| Formula | Symmetry | Functional | Result |
|---|---|---|---|
| Cd₂Hg₃Te₈Zn₃ | P3m1 | PET-MAD-S 1.6 (machine-learned potential) | cell volume 524.0 Å³; number of atoms in the cell 16; volume per atom 32.75 Å³ |
| Ca₂NH (calcium nitride hydride) | P-3m1 | DFT-r2SCAN | unit-cell volume (Z = 1) 65.26 Å³ |
| SnIrSe | Pbca | DFT-r2SCAN | unit cell volume 485.8 Å³; number of formula units Z 8; volume per atom 20.24 Å³ |
| N₂NbTi | P4/mmm | DFT-r2SCAN | unit cell volume 40.64 Å³; number of atoms in the cell 4; volume per atom 10.16 Å³ |
| S₄Sn₃Sr | Cmc2₁ | DFT-r2SCAN | volume of the unit cell (Z = 4) 826.2 Å³ |
| TaMoS2Se2 | P-6m2 | r2SCAN+D3(BJ) | conventional cell volume (Z = 1) 119.5 Å³; volume per atom 19.92 Å³ |
| Ba2Pd4GaSn | P2/m | r2SCAN+rVV10 | unit cell volume 194.8 Å³; number of formula units Z 1 |
| Cl₆CsGeK | F-43m | vdW-DF | volume of the conventional unit cell 1055 Å³; number of formula units Z 4 |